Simulation summary

[r²SCAN] rhombohedral Ca8LaPt6 (R-3): energy above hull = 35 meV/atom, cohesive energy = 4.55 eV/atom, states at Fermi level = 0.35 per eV per atom, unenhanced Sommerfeld coefficient = 12.3 mJ/(mol K²), density = 7.07 g/cm³, formation energy with spin-orbit coupling = -0.865 eV/atom
[r²SCAN] hexagonal B6NbV2 (P6/mmm): energy above hull = 32 meV/atom, cohesive energy = 6.62 eV/atom, states at Fermi level = 0.41 per eV per atom, unenhanced Sommerfeld coefficient = 8.73 mJ/(mol K²), density = 5.76 g/cm³
[r²SCAN] tetragonal AgInSn2Sr (I-4m2): energy above hull = 70 meV/atom, cohesive energy = 3.05 eV/atom, states at Fermi level = 0.27 per eV per atom, unenhanced Sommerfeld coefficient = 3.20 mJ/(mol K²), density = 6.48 g/cm³, formation energy with spin-orbit coupling = -0.336 eV/atom
[r²SCAN] cubic ordered Sr0.75Ca0.25Au (Im-3m): energy above hull = 66 meV/atom, cohesive energy = 3.41 eV/atom, states at Fermi level = 0.67 per eV per atom, unenhanced Sommerfeld coefficient = 3.14 mJ/(mol K²), density = 8.52 g/cm³, formation energy with spin-orbit coupling = -0.761 eV/atom
[r²SCAN] orthorhombic Pd4Pt3V (Immm): energy above hull = 0.0 meV/atom, cohesive energy = 5.04 eV/atom, states at Fermi level = 1.00 per eV per atom, unenhanced Sommerfeld coefficient = 18.80 mJ/(mol K²), density = 14.88 g/cm³, formation energy with spin-orbit coupling = -0.270 eV/atom
[r²SCAN] trigonal Ba8O24Ta7 (P3m1): energy above hull = 46 meV/atom, cohesive energy = 6.81 eV/atom, states at Fermi level = 0.12 per eV per atom, unenhanced Sommerfeld coefficient = 10.5 mJ/(mol K²), density = 8.10 g/cm³, formation energy with spin-orbit coupling = -3.216 eV/atom
[r²SCAN] HfZrTiNi2Pd2As4 (Pm): energy above hull = 30 meV/atom, cohesive energy = 4.97 eV/atom, states at Fermi level = 0.16 per eV per atom, unenhanced Sommerfeld coefficient = 4.2 mJ/(mol K²), density = 8.56 g/cm³, formation energy with spin-orbit coupling = -0.811 eV/atom
[r²SCAN] Y6FePd2 (P21/c): energy above hull = 125 meV/atom, cohesive energy = 4.48 eV/atom, states at Fermi level = 0.79 per eV per atom, unenhanced Sommerfeld coefficient = 16.83 mJ/(mol K²), density = 5.63 g/cm³
[r²SCAN] orthorhombic Ca3Ga9Pd2 (Immm): energy above hull = 2 meV/atom, cohesive energy = 3.46 eV/atom, states at Fermi level = 0.27 per eV per atom, unenhanced Sommerfeld coefficient = 9.0 mJ/(mol K²), density = 6.19 g/cm³
[r²SCAN+rVV10] monoclinic Cs2MgS6U2 (C2/m): energy above hull = 26 meV/atom, cohesive energy = 4.80 eV/atom, states at Fermi level = 0.20 per eV per atom, unenhanced Sommerfeld coefficient = 5.1 mJ/(mol K²), density = 4.78 g/cm³, formation energy with spin-orbit coupling = -1.730 eV/atom
[r²SCAN] Eu2YbTaO6 (C2/m): energy above hull = 18 meV/atom, cohesive energy = 6.53 eV/atom, states at Fermi level = 1.17 per eV per atom, unenhanced Sommerfeld coefficient = 27.6 mJ/(mol K²), density = 9.05 g/cm³, formation energy with spin-orbit coupling = -3.398 eV/atom
[r²SCAN] orthorhombic CPtZr3 (Imma): energy above hull = 17 meV/atom, cohesive energy = 7.00 eV/atom, states at Fermi level = 0.35 per eV per atom, unenhanced Sommerfeld coefficient = 4.20 mJ/(mol K²), density = 8.87 g/cm³, formation energy with spin-orbit coupling = -0.932 eV/atom